| formula | space group | method | theoretical least direct gap [eV] | theoretical band gap with spin-orbit coupling [eV] | theoretical least direct gap with spin-orbit coupling [eV] |
|---|---|---|---|---|---|
| monoclinic CaYAgTe3 | C2/m | HSE06 | 1.10 | 0.82 | 1.03 |